DFT results

Crystal & Space group & Theory & Result & expt. \\
\hline
ScBO3 & C2/c & r2SCAN & crystallographic density Dx 3.64 g/cc; decomposition energy (negative if stable) 24 meV atom⁻¹; cohesive energy of the solid 7.00 eV/atom & ScBO3 (calcite type, R-3c): density 3.45 g/cm³ \\
rhombohedral Cs2Sr(TeO3)2 & #166 & r2SCAN+rVV10 & atomic volume 21.6 Å^3/atom & - \\